Simulation summary

* In substituting for Ge or Si at the SiO2/Si0.5Ge0.5(001) interface, at a coverage of 1.62 × 10¹⁴ atoms cm⁻²: r2SCAN (remark: includes band bending; an idealized interface; this method failed its lab check) ΔV_dopant (electron energy, SiO2 − Si0.5Ge0.5) 0.33 eV
* Bi in place of Ge or Si at the interface of SiO2 on Si0.75Ge0.25(001), 0.83×10¹⁴ per cm²: r2SCAN (remark: includes band bending; an idealized interface; this method failed its lab check) ΔV_dopant (electron energy, SiO2 − Si0.75Ge0.25) -0.36 eV